Computed values

Crystal	Symmetry	expt.	Functional	Result
Ti4Nb4Rh	I4/mmm, no. 139	-	DFT (r2SCAN)	lightness in the CIE L*a*b* color space 82; CIELAB a* (+ red, − green) 2; colour coordinate b* 4; chroma C* 4
rocksalt SrO	-	band gap = 5.77 eV	GW (G₀W₀@LDA)	calculated band gap 5.36 eV